First-principles data

Compound & Theory & Remark & Doping limit in cm⁻³ (log10) \\
\hline
Be-doped GaAs (10^17 cm⁻³) grown at 750 °C with an anion share of 0 & r2SCAN & in holes, at the solubility limit & 19.59 \\
Zn-doped GaAs (10^19.3 cm⁻³) grown at 875 °C with an anion share of 0.5 & r2SCAN & in holes, at the solubility limit & 20.65 \\